Computed values

Within rVV10, Ge1 Si1 Ti2 Zr2 in P4mm, no. 99 ((001) in-plane biaxial strain of -1%) is found to have a calculated band gap of 0.0 eV. Within r2SCAN+U+rVV10, MoCl3 (molybdenum(III) chloride) in P-31c, no. 163 is found to have a magnetic moment per atom of 0.0 μ_B/atom. Cs6 Se1 Te2 in Immm, no. 71 was studied in r2SCAN+rVV10, where its DOS effective mass md* of the conduction band equals 0.33 m_0, its Nc at 300 K equals 4.8e+18 cm^-3, its ΔE to next CB equals 0.56 eV, its effective mass of a hole (m*h) equals 3.2 m_0, its m*_DOS,h equals 9.6 m_0 and its VB effective density of states at 300 K equals 7.5e+20 cm^-3. F6 K3 Sc1 in Ia-3, no. 206 was studied in r²SCAN, where its cell volume per atom equals 19 Å3/atom. Li2 Mg2 Sn1 Te4 in C2/m, no. 12 was studied in GGA-PBEsol (remark: doubtful), where its ε∞ (isotropic average) equals 8.907 and its directionally averaged long-wavelength refractive index equals 2.985. Ba4 Mn2 O7 in Cmce, no. 64 was studied in r2SCAN+U, where its average on-site plus induced spin moment μs per Mn equals 4 Bohr magnetons. Within r²SCAN, Au5 Li6 Zn1 in C2/m, no. 12 is found to have a ratio of absorption cross-section to particle volume for a small sphere suspended in water at wavelengths of 400 to 700 nm of 18 μm²/μm³ and a ratio of absorption cross-section to particle volume for a small sphere suspended in water at wavelengths of 700 to 1350 nm of 2.4 μm²/μm³. a (310)-oriented Ho3 Pt2 surface in P4/mbm, no. 127 was studied in r²SCAN, where its E_surf equals 1.2 J/m². Within r2SCAN+rVV10, Ag1 Hf2 Se4 in P2/m, no. 10 is found to have a mass per unit volume of 7.68 g/cm^3, an E_compound − E_competing phases of 31 meV per atom, a cohesive energy per atom of 5.20 eV per atom and a density of states at the Fermi level of 0.10 per eV per atom. Within HSE, Ga2 O6 Zn3 in R3m, no. 160 is found to have a calculated band gap of 2.8 eV. Ag1 Ca1 La1 Si3 in Fmmm, no. 69 was studied in r²SCAN, where its ρλ along the worst axis equals 43.7 ×10⁻¹⁶ Ω m². Within r2SCAN+rVV10, La3AuS6 in P-1 is found to have an elastic constant C45 of 1.2 GPa, an elastic constant C46 of -5.7 GPa and an elastic constant C56 of -1.3 GPa. Within r²SCAN, Ir2 Mg3 Mn1 in Fd-3m, no. 227 is found to have an absolute value of the nuclear quadrupole coupling constant of manganese of 24.0 MHz and a highest-frequency Mn NQR line of 7.21 MHz. Within r²SCAN, Fe1 Mn1 Pt6 in P4/mmm, no. 123 is found to have a cell volume per atom of 15 Å3/atom. The (0001) surface of Cs3In2Br9 in P63/mmc (ending in Cs over 3 Br) was studied in r2SCAN+rVV10, where its outward relaxation of surface Cs atoms relative to the slab center equals -0.26 Å. An oxygen vacancy defect (Vac_O) in Pb2ZrTiO6 (lead zirconate titanate 50/50) in P4mm, no. 99 (1b (0.5, 0.5, 0.41)) was studied in HSE (remark: further charges may be stable), where its (+2/+1) level relative to the valence band maximum equals 3.01 eV, its (+2/+1) level's depth below the conduction band minimum equals 0.00 eV, its (+1/0) level relative to the valence band maximum equals 3.01 eV and its donor ionization energy (+1/0) equals 0.00 eV.